DFT results

r²SCAN+rVV10 predicts that P6<sub>3</sub>/mmc Ti (0001) grown on Fm-3m Yb (111) has an ideal work of separation (W<sub>sep</sub>) of 2.52 J/m² and a minimum interfacial distance of 2.93 Å.
r²SCAN+rVV10 predicts that I4/mcm Ta5Ge3(110) on Fm-3m Cu(110) has an ideal work of separation (W<sub>sep</sub>) of 4.14 J/m², a minimum interfacial distance of 2.37 Å and a work function of the film minus that of the substrate of -0.447 eV.
r²SCAN+rVV10 gives Cc Cu2SnS3(010) on C2/m As2Te3(001) an ideal work of separation (W<sub>sep</sub>) of 0.40 J/m², a minimum interfacial distance of 2.50 Å and an interface dipole potential step ΔV of 0.29 eV.
r²SCAN+rVV10 predicts that P2<sub>1</sub>/c Pd<sub>7</sub>Se<sub>2</sub> (001) grown on Im-3m W (110) has an ideal work of separation (W<sub>sep</sub>) of 3.82 J/m², a minimum interfacial distance of 2.55 Å and a work function of the film minus that of the substrate of -0.02 eV.